r²SCAN predicts that monoclinic Ca₄PdN (No. 15) has an Im ε_inter at ħω = 0.5 eV of 31, an Im ε_inter at ħω = 0.75 eV of 32, an Im ε_inter at ħω = 1 eV of 23, an Im ε_inter at ħω = 1.25 eV of 13, an Im ε_inter at ħω = 1.5 eV of 10 and an Im ε_inter at ħω = 2 eV of 5.1. r²SCAN predicts that orthorhombic La₂AuZn₅ (No. 63) has an Im ε_inter at ħω = 0.5 eV of 81, an Im ε_inter at ħω = 0.75 eV of 73, an Im ε_inter at ħω = 1 eV of 51, an Im ε_inter at ħω = 1.25 eV of 36, an Im ε_inter at ħω = 1.5 eV of 25 and an Im ε_inter at ħω = 2 eV of 17. r²SCAN gives tetragonal MgHf₃Pd₁₂ (No. 123) an Im ε_inter at ħω = 3 eV of 19 and an Im ε_inter at ħω = 5 eV of 7.4. r²SCAN gives cubic CaAg₂In (No. 225) an Im ε_inter at ħω = 0.5 eV of 37, an Im ε_inter at ħω = 0.75 eV of 25, an Im ε_inter at ħω = 1 eV of 22, an Im ε_inter at ħω = 1.25 eV of 22, an Im ε_inter at ħω = 1.5 eV of 24 and an Im ε_inter at ħω = 2 eV of 11. r²SCAN predicts that tetragonal NiPdZn₆ (No. 123) has an Im ε_inter at ħω = 0.5 eV of 37, an Im ε_inter at ħω = 0.75 eV of 18, an Im ε_inter at ħω = 1 eV of 5.5, an Im ε_inter at ħω = 1.25 eV of 3.1, an Im ε_inter at ħω = 1.5 eV of 3.1 and an Im ε_inter at ħω = 2 eV of 11. r²SCAN predicts that hexagonal Pt₂GaSb (No. 187) has an Im ε_inter at ħω = 0.5 eV of 11, an Im ε_inter at ħω = 0.75 eV of 18, an Im ε_inter at ħω = 1 eV of 18, an Im ε_inter at ħω = 1.25 eV of 19, an Im ε_inter at ħω = 1.5 eV of 21 and an Im ε_inter at ħω = 2 eV of 13. r²SCAN gives Sc4RhZn3 (Pmmm) an Im ε_inter at ħω = 0.5 eV of 40, an Im ε_inter at ħω = 0.75 eV of 20, an Im ε_inter at ħω = 1 eV of 16, an Im ε_inter at ħω = 1.25 eV of 13, an Im ε_inter at ħω = 1.5 eV of 16 and an Im ε_inter at ħω = 2 eV of 14. r²SCAN gives orthorhombic LaYAlSi (No. 38) an Im ε_inter at ħω = 0.5 eV of 26, an Im ε_inter at ħω = 0.75 eV of 22, an Im ε_inter at ħω = 1 eV of 21, an Im ε_inter at ħω = 1.25 eV of 18, an Im ε_inter at ħω = 1.5 eV of 15 and an Im ε_inter at ħω = 2 eV of 15.